DFT results

r²SCAN+rVV10 gives HgIn4Te3 (No. 13) a mean Bader charge on mercury atoms of -0.39 e, a mean Bader charge on indium atoms of 0.62 e and a mean Bader charge on tellurium atoms of -0.70 e.